Simulation summary

Calculations on orthorhombic SrAu6Zn6 [Immm] with r2SCAN (remark: metallic, and in good metals electrons carry most of the heat) yield a B/G of 5.28, a longitudinal sound velocity of 3.24 km/s, a shear-wave speed c_s of 1.26 km/s, an average sound velocity of 1.43 km/s, a Debye temperature of 165 K and a κ_min of 0.48 W/(m·K).